* trigonal VZrBr6 in P-31m: r2SCAN + SOC orbital contribution to the V magnetic moment with spins oriented along the c axis -0.007 μB, V orbital magnetic moment (spin quantization axis along [1 −1 0]) -0.004 μB
* tetragonal NiCoBaAs2 in I-4m2: r2SCAN + SOC Co orbital magnetic moment (spin quantization axis along [1 −1 0]) 0.074 μB, Co orbital magnetic moment (spin quantization axis along [110]) 0.074 μB